Calculated properties

Q: What does r²SCAN+rVV10 give for a (0001) slab of rhombohedral Ge<sub>2</sub>Se<sub>3</sub> (R-3m) (top layer Se, then Ge)?
A: The cleavage energy is 22.0 meV/Å² and the tensile surface stress averaged over directions is 0.0 N/m.

Q: What does r²SCAN+rVV10 give for a (100) slab of orthorhombic SnTe (tin(II) telluride) (Pnma) (top layer Sn, then Te)?
A: The cleavage energy is 31.1 meV/Å² and the tensile surface stress averaged over directions is -0.1 N/m.